Calculated properties

Formula	Space group	Functional	Result
monoclinic SrZnInCdGa	No. 5	GGA-PBEsol	volume of the unit cell 230.6 Å³; number of atoms in the cell 10; volume per atom 23.06 Å³
trigonal ordered Hg0.5Zn0.5Te	No. 156	WC	unit-cell volume (4 atoms) 124.1 Å³
monoclinic BaCuB2O5	No. 5	r2SCAN+U	unit cell volume 236.7 Å³; number of formula units Z 2
In2GaAlP2As2	Cm	MACE-MPA-0 (machine-learned potential)	conventional cell volume 400.3 Å³; number of atoms in the cell 16
VW2NbSi4	Pmm2	r2SCAN meta-GGA	volume of the unit cell (Z = 1) 117.8 Å³; volume per atom 14.72 Å³
monoclinic Ag-Co-Ni compound Ag2Co8Ni	No. 12	GGA-PBEsol	cell volume V 254.9 Å³; number of atoms in the cell 22
trigonal Ca-Sc-Ni-Ga compound CaScNi2Ga2	No. 164	DFT-LDA	volume of the conventional unit cell (Z = 1) 100.5 Å³
cubic In-La-Y compound In4LaY	No. 216	WC	unit cell volume (24 atoms) 606.9 Å³
C10H17	P-1	HSE06+D3	unit cell volume (54 atoms) 420.1 Å³; volume per atom 7.780 Å³
LaNbO4	P4/nbm	r2SCAN meta-GGA	cell volume V (12 atoms) 167.1 Å³
1T-TaTe2	No. 164	r2SCAN+D3(BJ)	cell volume (3 atoms) 81.57 Å³
rhombohedral LiOCN	No. 160	HSE06+D3	cell volume V (hexagonal axes) 126.0 Å³; number of formula units Z 3